Crystal, Space group, Functional, Result
tin selenide (SnSe), #139, DFT (PBEsol), volume of the unit cell 222.0 Å³; number of atoms in the cell 8; volume per atom 27.75 Å³
Ta13ZnC14 (tantalum zinc carbide), #148, r2SCAN meta-GGA, "volume of the unit cell (hexagonal axes, 84 atoms) 932.4 Å³"
Heusler InFeCo2, -, r2SCAN meta-GGA, volume of the unit cell (16 atoms) 209.8 Å³
SnTaSe4 (tin tantalum selenide), #164, PBE+D3(BJ), volume of the unit cell 274.1 Å³; number of atoms in the cell 12
gallium(III) telluride (Ga2Te3), #44, AM05, volume of the unit cell 320.4 Å³; number of formula units Z 2
aluminum monoselenide (AlSe), #166, r2SCAN+D3(BJ), volume of the unit cell (hexagonal axes) 299.9 Å³; number of atoms in the cell 12
Sc-Ag compound ScAg, #63, r2SCAN meta-GGA, volume of the unit cell 163.0 Å³; number of formula units Z 4
La2Mn2Si2O, P42/nmc, r2SCAN meta-GGA, volume of the unit cell 280.0 Å³; number of formula units Z 2
TaSnSe2 (tantalum tin selenide), #187, r2SCAN meta-GGA, volume of the unit cell 94.53 Å³; number of formula units Z 1
Zr2TaS5Se, #156, BEEF-vdW, volume of the unit cell 213.5 Å³; number of atoms in the cell 9
Rb3Na3As2, R-3m, DFT (PBEsol), volume of the unit cell (hexagonal axes) 874.9 Å³; number of atoms in the cell 24
AlIn2PAs2, #8, HSE06 hybrid DFT, volume of the unit cell 306.3 Å³; number of formula units Z 2
ordered Cd0.25Zn0.75O, #8, r2SCAN meta-GGA, volume of the unit cell (16 atoms) 206.9 Å³
ordered Cd0.25Mg0.75Te, #25, HSE06 hybrid DFT, volume of the unit cell (8 atoms) 272.6 Å³
Al3P2As, #156, GFN1-xTB (tight binding), volume of the unit cell 128.7 Å³; number of formula units Z 1
antiperovskite Mg3SbN, -, r2SCAN meta-GGA, volume of the unit cell (Z = 1) 82.40 Å³
ordered Ga0.25Al0.75N, #215, PET-OMAD-S (machine-learned potential), volume of the unit cell (8 atoms) 85.69 Å³
Sn4GeTe5, #79, r2SCAN meta-GGA, volume of the unit cell 633.4 Å³; number of formula units Z 2
GaSe, P63/mmc, DFT-LDA, volume of the unit cell 94.81 Å³; number of formula units Z 2; volume per atom 23.70 Å³
Cd-Ni compound CdNi, #166, vdW-DF-C09, "volume of the unit cell (hexagonal axes, 18 atoms) 269.4 Å³"
MgZnTi2O6 (magnesium zinc titanium oxide), #8, MACE-MPA-0 (machine-learned potential), volume of the unit cell 240.2 Å³; number of formula units Z 2; volume per atom 12.01 Å³
Ba2MoO3F4, Cc, r2SCAN meta-GGA, volume of the unit cell 626.0 Å³; number of formula units Z 4
BaNiNp2S4 (barium nickel neptunium sulfide), #63, r2SCAN meta-GGA, volume of the unit cell (Z = 4) 744.6 Å³
FrCrSe2 (francium chromium selenide), #166, r2SCAN meta-GGA, volume of the unit cell (hexagonal axes) 327.0 Å³; number of formula units Z 3; volume per atom 27.25 Å³